formula; space group; system; lab value; method; calculated bandgap [eV]
CsGd2CuSeS3; Cmcm, #63; -; -; HSE06; 2.06
alpha-Co2SiO4; -; -; -; B3LYP; 3.92
Mg2SnS4; Cmc2_1, #36; -; Mg2SnS4 (orthorhombic, Pnma): band gap 2.05 eV (approximate); evGW0@PBEsol; 1.77
CaMg2TeO6; R3; -; -; HSE06; 5.00
Ba3RuO6; C2/m, #12; -; -; GW (G0W0 from HSE06); 1.46
C12H12Br2MnN4O2; C2/c, #15; -; -; r2SCAN+rVV10; 1.42
Sc2Se3; C2/m; -; Sc2Se3 (Fddd): band gap 2.13 eV; GW (G0W0 from r2SCAN); 1.94
WTi3C4; I4/mmm, #139; -; -; HSE06; 0.00
CuZrI6; C2, #5; -; -; r2SCAN+U+rVV10; 0.34
ordered MgBr0.5Cl1.5; R-3m, #166; -; -; HSE06; 6.52
LaAlF6; Fm-3m; -; -; DD-RSH-CAM; 14.08
Ca2ScTaO6; Fm-3m; -; -; HSE06; 4.76
Cd3HgZn2Te6; Cm; -; -; HSE06; 1.31
MgHfNi4; F-43m; -3.6% biaxial strain in the (001) plane; -; OFR2; 0.00
Na2Cu2PuSe4; C2/m, #12; -; -; HSE06; 0.34
Be2Ge3O8; Pmn2_1, #31; -; -; HSE06; 4.28